First-principles data

Formula  Symmetry  Case  Functional  Result
Al2SiSe  I-42d, No. 122  at 600 K  r2SCAN meta-GGA  percentage ratio of third-order to harmonic forces under classical thermal sampling 25; four-phonon share of heat-carrying phonon scattering in per cent 15; percentage of lattice thermal conductivity from wave-like tunnelling 2
BaGa2Te2S2  Cccm  at 300 K  r2SCAN+rVV10  percentage ratio of third-order to harmonic forces under classical thermal sampling 19; four-phonon share of heat-carrying phonon scattering in per cent 11; percentage of lattice thermal conductivity from wave-like tunnelling 6
α-CaAlF5  -  at 300 K  r2SCAN meta-GGA  percentage ratio of third-order to harmonic forces under classical thermal sampling 16; four-phonon share of heat-carrying phonon scattering in per cent 24; percentage of lattice thermal conductivity from wave-like tunnelling 13
Hf2Pd2GaSb  I-42d, No. 122  at 600 K  r2SCAN meta-GGA  percentage ratio of third-order to harmonic forces under classical thermal sampling 20; four-phonon share of heat-carrying phonon scattering in per cent 6; percentage of lattice thermal conductivity from wave-like tunnelling 5
BaTi2O5  Pnma, No. 62  at 300 K  r2SCAN meta-GGA  percentage ratio of third-order to harmonic forces under classical thermal sampling 14; four-phonon share of heat-carrying phonon scattering in per cent 5; percentage of lattice thermal conductivity from wave-like tunnelling 14
stillwellite-type BaBAsO5  -  at 300 K  r2SCAN meta-GGA  percentage ratio of third-order to harmonic forces under classical thermal sampling 14
BiMnSe2Br  Pnma, No. 62  at 300 K  r2SCAN+rVV10  percentage ratio of third-order to harmonic forces under classical thermal sampling 19; four-phonon share of heat-carrying phonon scattering in per cent 8; percentage of lattice thermal conductivity from wave-like tunnelling 19
Mn2Ga2Se5  P-3m1, No. 164  at 600 K  r2SCAN+rVV10  percentage ratio of third-order to harmonic forces under classical thermal sampling 30; four-phonon share of heat-carrying phonon scattering in per cent 17; percentage of lattice thermal conductivity from wave-like tunnelling 13
Ba2IrNbO6  Fm-3m, No. 225  at 300 K  r2SCAN meta-GGA  percentage ratio of third-order to harmonic forces under classical thermal sampling 15; four-phonon share of heat-carrying phonon scattering in per cent 4; percentage of lattice thermal conductivity from wave-like tunnelling 3
KCuTe  P63/mmc  at 300 K  r2SCAN+rVV10  percentage ratio of third-order to harmonic forces under classical thermal sampling 26; four-phonon share of heat-carrying phonon scattering in per cent 13; percentage of lattice thermal conductivity from wave-like tunnelling 2
Ca2GeS4  Pnma  at 300 K  r2SCAN+rVV10  percentage ratio of third-order to harmonic forces under classical thermal sampling 19; four-phonon share of heat-carrying phonon scattering in per cent 9; percentage of lattice thermal conductivity from wave-like tunnelling 8
Pb2PdBr6  P2_1/c, No. 14  at 300 K  r2SCAN+rVV10  percentage ratio of third-order to harmonic forces under classical thermal sampling 23; four-phonon share of heat-carrying phonon scattering in per cent 15; percentage of lattice thermal conductivity from wave-like tunnelling 36